Computed values

Within r²SCAN, the Mössbauer hyperfine parameters of 193Ir in BaMg2IrGe (P4/mmm) is found to have an isomeric shift of iridium referred to Ir metal of 0.37 mm/s.
Within r²SCAN+DMFT at 600 K, Na2MnN2 (Ibam) (double counting: following, bands: r2scan, kelvin: 600) is found to have a smaller of the magnetic-ion shares of the valence and conduction band edge states in DMFT, taken as 0 when no gap exists or a wide band sets it of 0.00 %.
Within HSE06, Cu2O (P43212) is found to have a theoretical energy gap of 1.16 eV. Experimentally, Cu2O (Pn-3m) has a band gap of 2.16 eV.
Within PET-OMat-S (machine-learned potential), Rh4IrAl5 (P4/mmm) is found to have a single-crystal elastic constant C44 of 110.7 GPa, a Poisson's ratio (Voigt–Reuss–Hill average) of 0.291, a longitudinal wave velocity of the polycrystalline aggregate of 5.979 km/s, a transverse wave speed cT in a polycrystalline solid of 3.247 km/s and a θD from elastic constants of 452.4 K.
Within r²SCAN, ZrRhBi (F-43m) is found to have a per-atom electron population of the occupied Zr(4d) states of 2.9, an occupied Zr 4d band centre relative to the VBM of -2.07 eV, a per-atom electron population of the occupied Rh(4d) states of 8.4, an occupied Rh 4d band centre relative to the VBM of -2.63 eV, a per-atom electron population of the occupied Bi(6s) states of 1.6 and an occupied Bi 6s band centre relative to the VBM of -11.41 eV.
Within HSE06, the (110) surface of V3CoNi2 (P4/mmm) (slab thickness = 5.3 Å) is found to have a density of electronic states g(E) within roughly 0.2 eV on either side of the Fermi level of 0.883 states/eV per atom.
Within r²SCAN, PbZnSe2 (C2/m) is found to have a density of 7.305 g/cc, a mean NN distance of 2.735 angstrom, a unit-cell edge length a of 13.31 angstrom, a lattice parameter b of 4.007 angstrom, a lattice parameter c of 7.449 angstrom and an angle β between the conventional lattice vectors a and c of 99.82 °.
Within r²SCAN+rVV10 with HSE06 band edges, tin incorporated on the indium sublattice (Sn_In) in ZnIn2Te3Se (P1) (Wyckoff position 1a at (0.24, 0.76, 0.48), chemical potentials most favourable to the defect) is found to have an energy of formation for net charge +1 with the electron chemical potential at the VBM of -0.22 eV, an energy of formation for net charge 0 with the electron chemical potential at the VBM of 0.84 eV and an energy of formation for net charge -1 with the electron chemical potential at the VBM of 2.07 eV.
Within r²SCAN, La3TiO4Cl5 (Pnma) is found to have an energy above the convex hull of 0.0 meV per atom, a cohesive energy of the solid of 5.89 eV atom⁻¹ and a density of 4.64 g/cc.
Sc2Ru2Al (Immm) was studied in r²SCAN, where its elastic modulus c44 equals 21.0 GPa, its elastic modulus c55 equals 60.0 GPa and its elastic modulus c66 equals 21.2 GPa.
Within MACE-MPA-0 (machine-learned potential), Sc4In4Te3Se5 (Cm) is found to have a θD from elastic constants of 192.0 K.
Within HSE06, La5AgS8 (I-4) (+1.6% biaxial strain in (100), no Poisson relaxation) (remark: doubtful) is found to have a directional harmonic mean hole mass ⟨1/mh*⟩⁻¹ of 1.096 mₑ.
Cs2UTe3O12 (R-3m) was studied in r²SCAN, where its Cs-site Vzz equals -1.85 ×10²¹ V/m², its Cs quadrupolar asymmetry parameter ηQ equals 0.00, its absolute value of the nuclear quadrupole coupling constant of cesium equals 0.154 MHz, its highest Cs NQR frequency equals 0.033 MHz, its Te-site Vzz equals -10.6 ×10²¹ V/m² and its Te quadrupolar asymmetry parameter ηQ equals 0.59.
Within r²SCAN, Sr2MgAu4Zn3 (P-4m2) is found to have a Sr-site Vzz of 1.39 ×10²¹ V/m², a Sr quadrupolar asymmetry parameter ηQ of 0.06, an absolute value of the nuclear quadrupole coupling constant of strontium of 10.3 MHz, a highest Sr NQR frequency of 1.71 MHz, a Mg-site Vzz of 0.23 ×10²¹ V/m² and a Mg quadrupolar asymmetry parameter ηQ of 0.00.
CuCo3Pd2Se8 (R3m) was studied in r²SCAN, where its theoretical energy gap equals 0.00 eV.
Within r²SCAN, RbLi2PBr6 (R-3) is found to have an ε(0) of 15.5.
Cu5Au6Ge (Cmmm) was studied in r²SCAN, where its partial DOS of Cu 3d states at EF per eV and Cu atom equals 0.11, its partial DOS of Au 5d states at EF per eV and Au atom equals 0.099, its partial DOS of Ge 4s states at EF per eV and Ge atom equals 0.11 and its partial DOS of Ge 4p states at EF per eV and Ge atom equals 0.55.
Cr(110) on top of SiO2(111) (α-cristobalite type) was studied in r²SCAN+rVV10 (remark: this method failed a lab check: a work of adhesion's change between two substrates), where its contact angle (CA) equals 128 °.
Within r²SCAN shifted to the HSE06 gap, Na3NO4 (Pbca) is found to have a refractive index for 589 nm light polarised parallel to the a-axis of 1.54, a nb(589 nm) of 1.55 and a refractive index nc at 589 nm of 1.54.
Within r²SCAN, GeRuTe (P21/c) is found to have an energy above the convex hull of 71 meV per atom, a cohesive energy of the solid of 4.41 eV atom⁻¹, a density of 8.60 g/cc and a DFT+SOC formation energy of -0.258 eV atom⁻¹.
Within r²SCAN, NaNbO3 (R3c) is found to have a bulk modulus B0 of 119 GPa. Measurements on NaNbO3 (Pbcm) find a bulk modulus of 157.5 GPa (298 K).
A configurationally random alloy of Cu2Si0.5Ge0.5Se3 (Cc) was studied in HSE06, where its theoretical energy gap equals 0.82 eV.
B27-TiB(001) grown on cubic SrTiO3(100) was studied in r²SCAN+rVV10, where its shortest interfacial contact distance equals 1.94 angstrom and its interface dipole Δ equals -0.27 eV.
Within r²SCAN, TiCuAuZn (F-43m) is found to have a modulus of rigidity (G) of 33.7 GPa, a Young modulus of 94.0 GPa, a negative ratio of transverse to axial strain of 0.40, a density of 10.5 g/cc, a bulk modulus B of 150 GPa and a universal anisotropy factor AU of 13.
MnNi7 (Fm-3m) (-2.25% biaxial strain in (001), no Poisson relaxation) was studied in HSE06 (remark: doubtful: the cells may be in different spin or electronic states, so their differences needn't come from the stated change), where its lowest zone-centre optic mode frequency (negative when imaginary) equals 152.0 cm^-1.
Within r²SCAN, YAlB4 (Cmmm) is found to have a theoretical energy gap of 0.00 eV.
Within r²SCAN, the (010) surface of MgGaF5 (C2221) (a half-occupied layer of F termination above Ga, from the bulk band edges) is found to have an E_vac − E_CBM of 5.47 eV.
Selenium incorporated on the sulfur sublattice (Se_S) in Re2STe3 (P-1) (1/6 substitution) was studied in r²SCAN+D3(BJ), where its unit-cell edge length a equals 6.907 angstrom, its lattice parameter b equals 6.984 angstrom, its lattice parameter c equals 7.091 angstrom, its average bond length at the dopant site (3 nearest neighbors) equals 2.469 angstrom and its relative change in volume per atom equals 0.489 %.
Within r²SCAN+rVV10, Sn6AsTe3S2 (C2/m) is found to have a formation energy from the elements of -0.27 eV atom⁻¹.
YMn2Si2C (P4/mmm) was studied in r²SCAN, where its Si-site Vzz equals 1.29 ×10²¹ V/m², its Si quadrupolar asymmetry parameter ηQ equals 0.21, its C-site Vzz equals 1.64 ×10²¹ V/m² and its C quadrupolar asymmetry parameter ηQ equals 0.07.
Within r²SCAN, the (001) surface of lead titanium oxide (P21/m) (O termination above O and Pb) is found to have a γ_surf of 0.65 J/m2.
Within r²SCAN+rVV10 and r²SCAN, MgHgSe2 (Pmn21) is found to have a largest longitudinal component of the piezoelectric stress tensor in any direction of 0.38 C/m2, a max. longitudinal piezo coefficient d of 9.1 pC/N, a largest shear component of the piezoelectric strain tensor of 16.0 pC/N, a magnitude of the hydrostatic piezoelectric coefficient dh of 0.9 pC/N, a piezoelectric voltage constant g33 maximized over crystal orientation of 82.1 mV m/N and a largest squared electromechanical coupling coefficient for thickness vibration of 1.8 %.